First-principles data

compound  space group  theory  result
orthorhombic PdNbP  No. 62  DFT (r2SCAN)  field gradient Vzz (Nb) -3.29 ×10²¹ V/m²; field gradient's asymmetry (Nb) 0.34; quadrupole coupling size (Nb) 25.4 MHz; highest NQR line (Nb) 4.20 MHz; field gradient Vzz (P) 2.87 ×10²¹ V/m²; field gradient's asymmetry (P) 0.17
monoclinic HfMnF6  No. 12  r²SCAN+U+rVV10  field gradient Vzz (Mn) 4.05 ×10²¹ V/m²; field gradient's asymmetry (Mn) 0.34; quadrupole coupling size (Mn) 32.3 MHz; highest NQR line (Mn) 9.49 MHz; field gradient Vzz (Hf) 20.5 ×10²¹ V/m²; field gradient's asymmetry (Hf) 0.87
monoclinic GaAuNb  No. 11  DFT (r2SCAN)  field gradient Vzz (Nb) -4.41 ×10²¹ V/m²; field gradient's asymmetry (Nb) 0.82; quadrupole coupling size (Nb) 34.1 MHz; highest NQR line (Nb) 5.36 MHz; field gradient Vzz (Ga) 6.36 ×10²¹ V/m²; field gradient's asymmetry (Ga) 0.68
CrO(AsO4)  P21/c  r²SCAN+U+rVV10  field gradient Vzz (Cr) 7.43 ×10²¹ V/m²; field gradient's asymmetry (Cr) 0.18; quadrupole coupling size (Cr) 27.0 MHz; highest NQR line (Cr) 13.5 MHz; field gradient Vzz (As) -4.19 ×10²¹ V/m²; field gradient's asymmetry (As) 0.54
tetragonal ThGeSe  No. 139  DFT (r2SCAN)  field gradient Vzz (Th) 3.54 ×10²¹ V/m²; field gradient's asymmetry (Th) 0.00; quadrupole coupling size (Th) 266 MHz; highest NQR line (Th) 79.8 MHz; field gradient Vzz (Ge) -20.9 ×10²¹ V/m²; field gradient's asymmetry (Ge) 0.60
CaPtAuGe2  P4/nmm  DFT (r2SCAN)  field gradient Vzz (Ca) 0.71 ×10²¹ V/m²; field gradient's asymmetry (Ca) 0.00; quadrupole coupling size (Ca) 0.702 MHz; highest NQR line (Ca) 0.150 MHz
WCrCoIr  Pmmm  DFT (r2SCAN)  field gradient Vzz (Cr) -1.64 ×10²¹ V/m²; quadrupole coupling size (Cr) 5.97 MHz; highest NQR line (Cr) 3.03 MHz
orthorhombic IrLaSb2  No. 65  r²SCAN+rVV10  field gradient Vzz (Sb) 27.1 ×10²¹ V/m²; field gradient's asymmetry (Sb) 0.30
tetragonal IrRh3Y2Ge4  No. 115  DFT (r2SCAN)  field gradient Vzz (Y) -3.48 ×10²¹ V/m²; field gradient's asymmetry (Y) 0.08
orthorhombic Zn2PdSr2  No. 38  DFT (r2SCAN)  field gradient Vzz (Pd) 7.07 ×10²¹ V/m²; field gradient's asymmetry (Pd) 0.86; quadrupole coupling size (Pd) 113 MHz; highest NQR line (Pd) 30.5 MHz
tetragonal Pd2FeV  No. 123  DFT (r2SCAN)  field gradient Vzz (Pd) 4.44 ×10²¹ V/m²; field gradient's asymmetry (Pd) 0.94; quadrupole coupling size (Pd) 70.8 MHz; highest NQR line (Pd) 18.9 MHz
orthorhombic PtPdCaSr  No. 38  DFT (r2SCAN)  field gradient Vzz (Sr) 1.19 ×10²¹ V/m²; field gradient's asymmetry (Sr) 0.99; quadrupole coupling size (Sr) 8.74 MHz; highest NQR line (Sr) 1.33 MHz; field gradient Vzz (Ca) -1.50 ×10²¹ V/m²; field gradient's asymmetry (Ca) 0.30
CsRbSiTe2Se  C2/m  r²SCAN+rVV10  field gradient Vzz (Cs) 4.96 ×10²¹ V/m²; field gradient's asymmetry (Cs) 0.77; quadrupole coupling size (Cs) 0.412 MHz; highest NQR line (Cs) 0.083 MHz; field gradient Vzz (Rb) 2.53 ×10²¹ V/m²; field gradient's asymmetry (Rb) 0.52
rhombohedral AgY2C  No. 166  DFT (r2SCAN)  field gradient Vzz (Y) 4.28 ×10²¹ V/m²; field gradient's asymmetry (Y) 0.00; field gradient Vzz (Ag) 1.50 ×10²¹ V/m²; field gradient's asymmetry (Ag) 0.00; field gradient Vzz (C) 0.49 ×10²¹ V/m²; field gradient's asymmetry (C) 0.00
monoclinic Fe2MgKCl8  No. 12  r²SCAN+U+rVV10  field gradient Vzz (K) -1.68 ×10²¹ V/m²; field gradient's asymmetry (K) 0.13; quadrupole coupling size (K) 2.45 MHz; highest NQR line (K) 1.23 MHz; field gradient Vzz (Mg) -0.43 ×10²¹ V/m²; field gradient's asymmetry (Mg) 0.06
monoclinic manganese(IV) carbonate  No. 14  r²SCAN+U  field gradient Vzz (Mn) -0.47 ×10²¹ V/m²; field gradient's asymmetry (Mn) 0.96; quadrupole coupling size (Mn) 3.72 MHz; highest NQR line (Mn) 0.991 MHz; field gradient Vzz (C) 2.63 ×10²¹ V/m²; field gradient's asymmetry (C) 0.05
tetragonal LaRbTe4  No. 125  r²SCAN+rVV10  field gradient Vzz (Rb) -1.49 ×10²¹ V/m²; field gradient's asymmetry (Rb) 0.00; quadrupole coupling size (Rb) 4.82 MHz; highest NQR line (Rb) 2.41 MHz; field gradient Vzz (La) 1.95 ×10²¹ V/m²; field gradient's asymmetry (La) 0.00
YPtCu  P-6m2  DFT (r2SCAN)  field gradient Vzz (Y) -3.37 ×10²¹ V/m²; field gradient's asymmetry (Y) 0.00; field gradient Vzz (Cu) 7.00 ×10²¹ V/m²; field gradient's asymmetry (Cu) 0.00; quadrupole coupling size (Cu) 37.2 MHz; highest NQR line (Cu) 18.6 MHz
monoclinic Cs2H2Te  No. 15  r²SCAN+rVV10  field gradient Vzz (Cs) 2.01 ×10²¹ V/m²; field gradient's asymmetry (Cs) 0.01; quadrupole coupling size (Cs) 0.167 MHz; highest NQR line (Cs) 0.036 MHz; field gradient Vzz (H) 3.10 ×10²¹ V/m²; field gradient's asymmetry (H) 0.00
orthorhombic GaFe2  No. 62  DFT (r2SCAN)  field gradient Vzz (Ga) -3.01 ×10²¹ V/m²; field gradient's asymmetry (Ga) 0.75; quadrupole coupling size (Ga) 12.5 MHz; highest NQR line (Ga) 6.78 MHz
triclinic C16H15N5O  No. 2  r²SCAN+rVV10  field gradient Vzz (O) -13.6 ×10²¹ V/m²; field gradient's asymmetry (O) 0.33; quadrupole coupling size (O) 8.44 MHz; highest NQR line (O) 2.48 MHz
Mg2MnPd3  C2/m  DFT (r2SCAN)  field gradient Vzz (Mn) -1.45 ×10²¹ V/m²; field gradient's asymmetry (Mn) 0.17; quadrupole coupling size (Mn) 11.5 MHz; highest NQR line (Mn) 3.44 MHz
triclinic Dy7C2OI12  No. 2  r²SCAN+rVV10  field gradient Vzz (O) 1.47 ×10²¹ V/m²; field gradient's asymmetry (O) 0.16; quadrupole coupling size (O) 0.909 MHz; highest NQR line (O) 0.271 MHz
hexagonal Ni3FeMo2  No. 194  DFT (r2SCAN)  field gradient Vzz (Ni) 0.79 ×10²¹ V/m²; field gradient's asymmetry (Ni) 0.95; quadrupole coupling size (Ni) 3.11 MHz; highest NQR line (Ni) 1.77 MHz